DFT results

## Sr$_2$CuAuAs$_2$ (Pmmn, No. 59)
r2SCAN+rVV10 results
magnetic moment: 0.00 μB per formula unit

## MoCrIr$_6$ (P4/mmm, No. 123)
DFT (r2SCAN) results
magnetic moment: 2.20 μB per formula unit